Simulation summary

## CsAt2 (I4/mmm, tetragonal)
r2SCAN+rVV10 shifted to the HSE06 gap results
zero-frequency electronic refractive index: 2.52
ion-clamped dielectric constant: 6.36
long-wavelength birefringence: 1.657
birefringence at a wavelength of 589 nm: 4.744
photon energy hν at the 1 per micron onset of direct absorption: 1.86 eV
computed optical absorption onset relative to E_g: 0.08 eV

## TiMnRbCl6 (C2/c, monoclinic)
r2SCAN+U+rVV10 shifted to the HSE06 gap results
zero-frequency electronic refractive index: 1.71
ion-clamped dielectric constant: 2.93
n at 589 nm: 1.75
long-wavelength birefringence: 0.024
birefringence at a wavelength of 589 nm: 0.032
photon energy hν at the 1 per micron onset of direct absorption: 2.99 eV

## NbPr3O4Cl6 (P6_3/m, hexagonal)
r2SCAN shifted to the HSE06 gap results
zero-frequency electronic refractive index: 1.98
ion-clamped dielectric constant: 3.93
n at 589 nm: 2.02
long-wavelength birefringence: 0.056
birefringence at a wavelength of 589 nm: 0.063
V_d: 34

## DyTb2Cs3S6 (C2/m, monoclinic)
r2SCAN+rVV10 shifted to the HSE06 gap results
zero-frequency electronic refractive index: 2.18
ion-clamped dielectric constant: 4.75
n at 589 nm: 2.28
long-wavelength birefringence: 0.058
birefringence at a wavelength of 589 nm: 0.074
V_d: 15

## CsGaCr2O8 (C2/m)
r2SCAN shifted to the HSE06 gap results
zero-frequency electronic refractive index: 1.96
ion-clamped dielectric constant: 3.82
n at 589 nm: 2.03
long-wavelength birefringence: 0.043
birefringence at a wavelength of 589 nm: 0.044
V_d: 17

## NaInGa2Cl8 (P-3)
r2SCAN+rVV10 shifted to the HSE06 gap results
zero-frequency electronic refractive index: 1.79
ion-clamped dielectric constant: 3.20
n at 589 nm: 1.83
long-wavelength birefringence: 0.012
birefringence at a wavelength of 589 nm: 0.014
V_d: 30

## U2Y4O11 (C2, monoclinic)
r2SCAN+U shifted to the HSE06 gap results
zero-frequency electronic refractive index: 2.08
ion-clamped dielectric constant: 4.31
n at 589 nm: 2.13
long-wavelength birefringence: 0.057
birefringence at a wavelength of 589 nm: 0.058
V_d: 25

## LaSr2F7 (R3m, rhombohedral)
r2SCAN shifted to the HSE06 gap results
zero-frequency electronic refractive index: 1.51
ion-clamped dielectric constant: 2.28
n at 589 nm: 1.52
long-wavelength birefringence: 0.015
birefringence at a wavelength of 589 nm: 0.016
V_d: 100

## TlFe2Cl6 (C2)
r2SCAN+U+rVV10 shifted to the HSE06 gap results
zero-frequency electronic refractive index: 1.86
ion-clamped dielectric constant: 3.48
n at 589 nm: 1.97
long-wavelength birefringence: 0.061
birefringence at a wavelength of 589 nm: 0.097
photon energy hν at the 1 per micron onset of direct absorption: 2.52 eV

## C32H30Fe2N4O2 (P-1)
r2SCAN+rVV10 shifted to the HSE06 gap results
zero-frequency electronic refractive index: 1.82
ion-clamped dielectric constant: 3.30
n at 589 nm: 1.86
long-wavelength birefringence: 0.141
birefringence at a wavelength of 589 nm: 0.169
V_d: 27

## C14H10O5 (P-1, triclinic)
r2SCAN+rVV10 shifted to the HSE06 gap results
zero-frequency electronic refractive index: 1.82
ion-clamped dielectric constant: 3.32
n at 589 nm: 1.88
long-wavelength birefringence: 0.396
birefringence at a wavelength of 589 nm: 0.464
V_d: 17

## Nd2OSeF2 (P6_3/m, hexagonal)
r2SCAN shifted to the HSE06 gap results
zero-frequency electronic refractive index: 2.12
ion-clamped dielectric constant: 4.51
n at 589 nm: 2.20
long-wavelength birefringence: 0.099
birefringence at a wavelength of 589 nm: 0.121
V_d: 21

## CoCl2·4H2O (P2_1/c, monoclinic)
r2SCAN+U+rVV10 shifted to the HSE06 gap results
zero-frequency electronic refractive index: 1.63
ion-clamped dielectric constant: 2.67
n at 589 nm: 1.65
long-wavelength birefringence: 0.051
birefringence at a wavelength of 589 nm: 0.055
V_d: 54

## RbCuMnCl5 (C2/c)
r2SCAN+U+rVV10 shifted to the HSE06 gap results
zero-frequency electronic refractive index: 2.17
ion-clamped dielectric constant: 4.72
n at 589 nm: 1.64
long-wavelength birefringence: 0.452
birefringence at a wavelength of 589 nm: 1.274
photon energy hν at the 1 per micron onset of direct absorption: 1.32 eV

## C17H15BrO2 (P2_1, monoclinic)
r2SCAN+rVV10 shifted to the HSE06 gap results
zero-frequency electronic refractive index: 1.94
ion-clamped dielectric constant: 3.75
n at 589 nm: 2.12
long-wavelength birefringence: 0.634
birefringence at a wavelength of 589 nm: 0.989
photon energy hν at the 1 per micron onset of direct absorption: 2.75 eV

## InCu2GdO4 (P-3m1, trigonal)
r2SCAN shifted to the HSE06 gap results
zero-frequency electronic refractive index: 2.12
ion-clamped dielectric constant: 4.51
n at 589 nm: 2.24
long-wavelength birefringence: 0.147
birefringence at a wavelength of 589 nm: 0.210
photon energy hν at the 1 per micron onset of direct absorption: 2.56 eV

## Cu6PS5Br (R3c, rhombohedral)
r2SCAN shifted to the HSE06 gap results
zero-frequency electronic refractive index: 2.66
ion-clamped dielectric constant: 7.09
n at 589 nm: 2.88
long-wavelength birefringence: 0.010
birefringence at a wavelength of 589 nm: 0.012
photon energy hν at the 1 per micron onset of direct absorption: 2.62 eV

## Nb3SeI6Br (P3m1, trigonal)
r2SCAN+rVV10 shifted to the HSE06 gap results
zero-frequency electronic refractive index: 2.94
ion-clamped dielectric constant: 8.63
n at 589 nm: 2.93
long-wavelength birefringence: 0.341
birefringence at a wavelength of 589 nm: 1.029
photon energy hν at the 1 per micron onset of direct absorption: 1.29 eV

## yttrium aluminium monoclinic (YAM)
r2SCAN shifted to the HSE06 gap results
zero-frequency electronic refractive index: 1.81
ion-clamped dielectric constant: 3.29
n at 589 nm: 1.84
long-wavelength birefringence: 0.019
birefringence at a wavelength of 589 nm: 0.020
V_d: 50
experimental value: Y4Al2O9 (phase not stated): refractive index = 1.76 (sputtered film, visible range)

## PuMnCsI6 (P312, trigonal)
r2SCAN+U+rVV10 shifted to the HSE06 gap results
zero-frequency electronic refractive index: 1.82
ion-clamped dielectric constant: 3.32
n at 589 nm: 1.87
long-wavelength birefringence: 0.036
birefringence at a wavelength of 589 nm: 0.044
V_d: 26

## AgInGa2Cl8 (P-3)
r2SCAN+rVV10 shifted to the HSE06 gap results
zero-frequency electronic refractive index: 1.84
ion-clamped dielectric constant: 3.38
n at 589 nm: 1.87
long-wavelength birefringence: 0.005
birefringence at a wavelength of 589 nm: 0.006
V_d: 33

## GaLa2KO5 (I4/mcm, tetragonal)
r2SCAN shifted to the HSE06 gap results
zero-frequency electronic refractive index: 1.92
ion-clamped dielectric constant: 3.70
n at 589 nm: 1.96
long-wavelength birefringence: 0.044
birefringence at a wavelength of 589 nm: 0.049
V_d: 41

## Ba3Se4I2 (C2/c, monoclinic)
r2SCAN+rVV10 shifted to the HSE06 gap results
zero-frequency electronic refractive index: 2.25
ion-clamped dielectric constant: 5.05
n at 589 nm: 2.40
long-wavelength birefringence: 0.205
birefringence at a wavelength of 589 nm: 0.333
photon energy hν at the 1 per micron onset of direct absorption: 2.71 eV

## RhCoY2O6 (P2_1/c, monoclinic)
r2SCAN+U shifted to the HSE06 gap results
zero-frequency electronic refractive index: 2.45
ion-clamped dielectric constant: 6.00
n at 589 nm: 2.62
long-wavelength birefringence: 0.085
birefringence at a wavelength of 589 nm: 0.118
photon energy hν at the 1 per micron onset of direct absorption: 2.84 eV

## BaCaF4 (P4/mmm)
r2SCAN shifted to the HSE06 gap results
zero-frequency electronic refractive index: 1.49
ion-clamped dielectric constant: 2.23
n at 589 nm: 1.50
long-wavelength birefringence: 0.006
birefringence at a wavelength of 589 nm: 0.006
V_d: 95

## PdK2As2 (Cmcm, orthorhombic)
r2SCAN+rVV10 shifted to the HSE06 gap results
zero-frequency electronic refractive index: 2.85
ion-clamped dielectric constant: 8.10
n at 589 nm: 4.01
long-wavelength birefringence: 0.210
birefringence at a wavelength of 589 nm: 0.912
photon energy hν at the 1 per micron onset of direct absorption: 1.98 eV

## Ta2SrTl2O7 (C2/m, monoclinic)
r2SCAN+rVV10 shifted to the HSE06 gap results
zero-frequency electronic refractive index: 2.24
ion-clamped dielectric constant: 5.03
n at 589 nm: 2.32
long-wavelength birefringence: 0.095
birefringence at a wavelength of 589 nm: 0.110
V_d: 22

## SbAsTe3 (Pnma, orthorhombic)
r2SCAN+rVV10 shifted to the HSE06 gap results
zero-frequency electronic refractive index: 5.16
ion-clamped dielectric constant: 26.6
n at 589 nm: 5.46
long-wavelength birefringence: 0.680
birefringence at a wavelength of 589 nm: 1.101
photon energy hν at the 1 per micron onset of direct absorption: 0.96 eV

## Ga2Na2SeS2 (C2/m, monoclinic)
r2SCAN shifted to the HSE06 gap results
zero-frequency electronic refractive index: 2.30
ion-clamped dielectric constant: 5.30
n at 589 nm: 2.45
long-wavelength birefringence: 0.075
birefringence at a wavelength of 589 nm: 0.072
photon energy hν at the 1 per micron onset of direct absorption: 2.71 eV

## Ir2Zr2SbAs (Pm, monoclinic)
r2SCAN shifted to the HSE06 gap results
zero-frequency electronic refractive index: 3.81
ion-clamped dielectric constant: 14.5
n at 589 nm: 4.47
long-wavelength birefringence: 0.007
birefringence at a wavelength of 589 nm: 0.028
photon energy hν at the 1 per micron onset of direct absorption: 1.51 eV

## Ca2B6O11 (dicalcium hexaborate) (P2_1/c, monoclinic)
r2SCAN shifted to the HSE06 gap results
zero-frequency electronic refractive index: 1.63
ion-clamped dielectric constant: 2.67
n at 589 nm: 1.65
long-wavelength birefringence: 0.053
birefringence at a wavelength of 589 nm: 0.055
V_d: 86

## orthorhombic Cu8SiSe6
r2SCAN shifted to the HSE06 gap results
zero-frequency electronic refractive index: 3.11
ion-clamped dielectric constant: 9.70
n at 589 nm: 3.49
long-wavelength birefringence: 0.035
birefringence at a wavelength of 589 nm: 0.115
photon energy hν at the 1 per micron onset of direct absorption: 1.36 eV